Compound, Space group, Theory, Result
CaPt2ZnSn, P4/nmm, hybrid DFT (HSE06), enthalpy of formation -0.8 eV/atom
CsYbCl3, Pm-3m, r2SCAN+rVV10, CBM effective mass 0.38 m0